DFT results

## C7H12O2 (#4)
DFT (r2SCAN) results
r2SCAN-calculated gap in the absence of spin-orbit effects: 5.33 eV

## Zn2In2S5 (P63mc)
r²SCAN+rVV10 results
ab-plane hole mass: 0.59 m₀

## GeSb2Se2Te2 (#166), -2% biaxial strain parallel to (10-10)
hybrid DFT (HSE06) results
atomic volume: 26.3 A^3/atom

## Li2Mn3F8 (#2)
hybrid DFT (HSE06) results
calculated minimum direct band gap: 5.35 eV